DFT results

Th₂Se₅ (space group Pbcn, no. 60), self-trapped electron
functional: r2SCAN
remark: no self-trapped carrier was found
self-trapping energy: 0.00 eV

Pd₅Ge (space group R32, no. 155)
functional: PBEsol
wavenumber of the lowest-lying optical phonon at the Brillouin zone centre (negative if imaginary): 38.20 cm-1

C₆H₆NBr (space group P2₁/m, no. 11)
functional: r²SCAN+rVV10
energy above hull (E_hull): 280 meV atom⁻¹
crystal binding energy relative to isolated atoms: 4.78 eV per atom
density ρ: 1.88 g/cm3

InAuSTe (space group R3m, no. 160)
functional: PBEsol+SOC
remark: doubtful
average Fermi velocity: 3.659 10⁵ m/s

USc₃K₄S₈ (space group R3̄m, no. 166)
functional: r2SCAN
sulfur 3p occupation number per atom: 4.9
band center ε_3p − E_F of occupied S states: -3.95 eV

YbFr₂I₄ (space group I4/mmm, no. 139)
functional: r²SCAN+rVV10
conduction-band density-of-states effective mass: 0.34 m0
N_C (300 K): 5e+18 cm^-3
energy of the next conduction band above the lowest one: 0.03 eV
hole DOS mass m_dh: 35 m0
effective density of states in the valence band at 300 K: 5.2e+21 cm^-3
ΔE(VB1–VB2): 0.00 eV

MoIn₂O₆ (space group P4₂/mnm, no. 136), holes
functional: HSE06+SOC
highest power factor normalised by the relaxation time at 300 K: 5.2 ×10¹⁰ W/(m K² s)
highest power factor normalised by the relaxation time at 600 K: 14 ×10¹⁰ W/(m K² s)
highest power factor normalised by the relaxation time at 900 K: 23 ×10¹⁰ W/(m K² s)

GaZn₄Rh (space group C2/c, no. 15)
functional: r2SCAN
Rh 4d partial density of states at the Fermi level per eV per Rh atom: 0.31
Zn 3d partial density of states at the Fermi level per eV per Zn atom: 0.006
Ga 4s partial density of states at the Fermi level per eV per Ga atom: 0.023
Ga 4p partial density of states at the Fermi level per eV per Ga atom: 0.28

TiB₃ (space group R3̄m, no. 166)
functional: MS2
remark: doubtful: it includes the strain energy of another functional's geometry
formation enthalpy: -0.53 eV per atom

ordered Mg₀.₅Zn₀.₅Al₃ (space group Amm2, no. 38)
functional: r2SCAN
absorption cross section per unit volume of a small sphere in water from 400 to 700 nm: 3.7 μm²/μm³
absorption cross section per unit volume of a small sphere in water from 700 to 1350 nm: 1.1 μm²/μm³

C₄H₁₀CaN₈O₆ (space group P1̄, no. 2)
functional: r²SCAN+rVV10
stiffness coefficient c44: 28.6 GPa
stiffness coefficient c55: 10.0 GPa
stiffness coefficient c66: 18.6 GPa
stiffness coefficient c14: -3.9 GPa
stiffness coefficient c15: 0.8 GPa
stiffness coefficient c16: -5.3 GPa

NaZnSbS3 (space group P21/m)
functional: HSE06
calculated smallest valence-to-conduction band separation at the same k-point: 2.70 eV
calculated E_g (with SOC): 2.37 eV
calculated minimum vertical band gap in the presence of SOC: 2.64 eV

InBiBa₂O₆ (space group Fm3̄m, no. 225)
functional: r2SCAN
calculated smallest valence-to-conduction band separation at the same k-point: 0.08 eV
calculated E_g (with SOC): 0.11 eV

In₂ZnAg₆ (space group P4₂/mnm, no. 136)
functional: r2SCAN
mean net atomic charge of Ag from Bader analysis: -0.16 e
mean net atomic charge of Zn from Bader analysis: 0.17 e
mean net atomic charge of In from Bader analysis: 0.39 e

NiAuCuIn (space group P42/mmc)
functional: LDA
DOS near E_F (about ±0.4 eV): 0.419 states/eV per atom

YLi₃N₂ (space group Ia3̄, no. 206)
functional: HSE06
calculated band gap: 3.01 eV

BiSn₂SbS₅ (space group Cmc2₁, no. 36)
functional: PET-OMat-S (machine-learned potential)
remark: without LO-TO splitting
maximum zone-center phonon frequency (no LO-TO splitting): 271 cm-1

SbAs₃Te₆ (space group P2₁/m, no. 11), Vac(Te), site 2e at 0.57 0.25 0.9
functional: HSE06
remark: further charges may be stable
charge-state transition level (2+/0) referenced to the VBM: 0.60 eV
charge-state transition level (2+/0) under the CBM: 0.07 eV

Al₀.₆Ca₀.₄O₀.₇₆N₀.₃₆ glass
functional: r2SCAN
remark: a learned potential made the glass
zero-frequency dielectric constant: 11.063

KH₃P₂O₆ (space group P2₁/c, no. 14)
functional: r2SCAN
effective mass of electrons at an angle of 2° to the normal of the ab plane: 1.5 m0
effective electron mass in the b direction: 2.6 m0
electron m* at 2° relative to the a axis: 4.2 m0

Li3Cu4Ga2 (space group P-3m1)
functional: r2SCAN
minimum copper–gallium bond distance d_min: 2.51 Å
minimum lithium–copper bond distance d_min: 2.52 Å

Zr₄P₂SeS₃ (space group Pm, no. 6)
functional: r²SCAN+D3(BJ)
mean bond length at the S site for 3-fold coordination: 2.565 Å
mean bond length at the Se site for 3-fold coordination: 2.682 Å

C₆H₂O₂N₂Cl₂ (space group P1̄, no. 2)
functional: r²SCAN+rVV10
energy above hull (E_hull): 544 meV atom⁻¹
crystal binding energy relative to isolated atoms: 4.87 eV per atom
density ρ: 1.89 g/cm3

AlMnBaF₇ (space group C2/c, no. 15)
functional: r²SCAN+U
barium 5p occupation number per atom: 5.9
band center ε_5p − E_VBM of occupied Ba states: -11.17 eV
manganese 3d occupation number per atom: 5.1
band center ε_3d − E_VBM of occupied Mn states: -1.93 eV
aluminum 3p occupation number per atom: 0.5
band center ε_3p − E_VBM of occupied Al states: -5.81 eV